## V2Na2OS2 (#139), transition: Néel
r²SCAN linear response, mean field results
T_N^MFA (linear response): 776 K

## cubic perovskite CoCaH3, transition: Néel
r²SCAN linear response, mean field results
T_N^MFA (linear response): 729 K